Simulation summary

Within r²SCAN+rVV10, Ba₆Rh₂AsI₃ (C2/m) is found to have an energy offset between the first and second valence bands of 0.25 eV. Ag₂UW₂O₁₀ (Pnma) was studied in DFT (r2SCAN), where its energy offset between the first and second valence bands equals 0.00 eV. Within r²SCAN+rVV10, Tl3SbBr6 (P42/m) is found to have an energy offset between the first and second valence bands of 0.00 eV. Within DFT (r2SCAN), Rb2LiNd(BO3)2 (Pbcm) is found to have an energy offset between the first and second valence bands of 0.00 eV. NaScV₂O₇ (C2) was studied in DFT (r2SCAN), where its energy offset between the first and second valence bands equals 0.00 eV.